Simulation summary

Formula; Symmetry; System; Theory; Remark; Result
ZnSbAsO₆; P-31c; -; DFT-r2SCAN; -; "B/G 2.30; longitudinal sound velocity vL 6.31 km s⁻¹; transverse speed of sound 3.31 km s⁻¹; vm 3.70 km s⁻¹; Debye temperature 499 K; minimum phonon thermal conductivity 1.5 W/(m·K)"
HfPt6In; Fm-3m; (111) surface; DFT-r2SCAN; -; specific surface energy 1.8 J/m²
Ti₅TaAl₄; P4/mmm; -; DFT-r2SCAN; -; "volume magnetization μ0M 0.077 T; DOS spin polarization at EF 10 %"
SnSe1.939O0.061; P-3m1; random alloy; DFT-HSE06; -; calculated E_gap 1.3 eV
Cd₃Hg₃S₄Te₂; P3m1; -; MACE-MPA-0 (machine-learned potential); -; "G_Hill 13.26 GPa; Young's modulus (Voigt–Reuss–Hill average) 35.91 GPa; elastic stiffness constant C11 57.90 GPa; elastic stiffness constant C12 33.93 GPa; elastic stiffness constant C13 29.49 GPa; elastic stiffness constant C33 67.93 GPa"
AgTaF6; P42/mcm; holes; r2SCAN + SOC; The holes are so heavy that they may hop rather than move in bands, which the calculation assumes; "Seebeck coefficient at 600 K and a carrier concentration of 1e+18 cm⁻³ 827 μV K⁻¹; Seebeck coefficient at 600 K and a carrier concentration of 1e+19 cm⁻³ 628 μV K⁻¹; Seebeck coefficient at 600 K and a carrier concentration of 1e+20 cm⁻³ 430 μV K⁻¹; Seebeck coefficient at 600 K and a carrier concentration of 1e+21 cm⁻³ 230 μV K⁻¹"
Zr₂ON₂; P1; silicon-on-nitrogen substitution (SiN), 1a site (0.49, 0.8, 0.52), most favorable growth conditions for the defect; r2SCAN with HSE06 band edges; further charges may be stable; "charge-state +3 formation energy (EF at the VB maximum) -0.14 eV; charge-state +2 formation energy (EF at the VB maximum) 2.10 eV; charge-state +1 formation energy (EF at the VB maximum) 3.59 eV; charge-state 0 formation energy (EF at the VB maximum) 6.13 eV"
Ga₂OF₄ (1 -1 0); P-1; -; DFT-r2SCAN; -; specific surface energy 0.7 J/m²